DFT results

With r2SCAN+rVV10, we obtain for NaSrAuHgAs2 (Pmma, No. 51) a G-modulus of 25 GPa and a Young's modulus (Y) of 64 GPa.
With r2SCAN+rVV10, we obtain for MoOCl2 (C2/m, No. 12) a G-modulus of 36 GPa and a Young's modulus (Y) of 87 GPa.
Calculations on Ta12P7 (P-6) with r²SCAN yield a G-modulus of 116 GPa, a Young's modulus (Y) of 298 GPa, a Poisson ratio (ν) of 0.29, a crystal density of 13.5 g/cc, a bulk modulus of 232 GPa and an elastic anisotropy index Aᵁ of 0.23.
Calculations on MnTi3Sn2(PO4)6 (R3, No. 146) with r2SCAN+U yield a G-modulus of 41.1 GPa, a Young's modulus (Y) of 96.8 GPa, a Poisson ratio (ν) of 0.18, a crystal density of 3.53 g/cc, a bulk modulus of 48.4 GPa and an elastic anisotropy index Aᵁ of 0.32.
Calculations on Y3Mg4Au4 (Immm, No. 71) with r²SCAN yield a G-modulus of 18.6 GPa, a Young's modulus (Y) of 51.3 GPa, a Poisson ratio (ν) of 0.38, a crystal density of 7.81 g/cc, a bulk modulus of 72.1 GPa and an elastic anisotropy index Aᵁ of 2.3.
Calculations on ZrMo2O8 (P-3m1, No. 164) with r²SCAN yield a G-modulus of 13 GPa and a Young's modulus (Y) of 34 GPa.
Measurements on KNO2 (Cm) find a density of 1.915 g/cm³ (monoclinic). Calculations on KNO2 (Cm, No. 8) with r²SCAN yield a G-modulus of 5.1 GPa, a Young's modulus (Y) of 13.9 GPa, a Poisson ratio (ν) of 0.36, a crystal density of 1.95 g/cc, a bulk modulus of 13.0 GPa and an elastic anisotropy index Aᵁ of 8.5.
Calculations on TiNi9Si2 (P4/mmm, No. 123) with r²SCAN yield a G-modulus of 108 GPa, a Young's modulus (Y) of 280 GPa, a Poisson ratio (ν) of 0.30, a crystal density of 8.16 g/cc, a bulk modulus of 231 GPa and an elastic anisotropy index Aᵁ of 0.74.
Calculations on C4H6CuO5 (Pmn21) with r2SCAN+rVV10 yield a G-modulus of 12.4 GPa, a Young's modulus (Y) of 31.4 GPa, a Poisson ratio (ν) of 0.27, a crystal density of 2.35 g/cc, a bulk modulus of 18.8 GPa and an elastic anisotropy index Aᵁ of 1.5.
Calculations on ScMn2 (Fd-3m, No. 227) with r²SCAN yield a G-modulus of 55.6 GPa, a Young's modulus (Y) of 129 GPa, a Poisson ratio (ν) of 0.16, a crystal density of 4.94 g/cc, a bulk modulus of 62.5 GPa and an elastic anisotropy index Aᵁ of 0.05.
Calculations on Sc3AlO (Pm-3m) with r²SCAN yield a G-modulus of 70.4 GPa, a Young's modulus (Y) of 174 GPa, a Poisson ratio (ν) of 0.23, a crystal density of 3.54 g/cc, a bulk modulus of 109 GPa and an elastic anisotropy index Aᵁ of 0.03.
With r²SCAN, we obtain for YbGa3 (P63/mmc, No. 194) a G-modulus of 20 GPa and a Young's modulus (Y) of 54 GPa.
With r2SCAN+rVV10, we obtain for Ca2LaZn (Cmcm) a G-modulus of 13 GPa and a Young's modulus (Y) of 34 GPa.
Calculations on SrGe2B2O8 (Pnma, No. 62) with r²SCAN yield a G-modulus of 52.7 GPa, a Young's modulus (Y) of 133 GPa, a Poisson ratio (ν) of 0.27, a crystal density of 4.13 g/cc, a bulk modulus of 91.3 GPa and an elastic anisotropy index Aᵁ of 0.53.
With r²SCAN, we obtain for Co3Ni24Ge5 (Pm-3m, No. 221) a G-modulus of 94 GPa and a Young's modulus (Y) of 245 GPa.
Calculations on Zr3Co3Ge2P (P-62m, No. 189) with r²SCAN yield a G-modulus of 91 GPa and a Young's modulus (Y) of 228 GPa.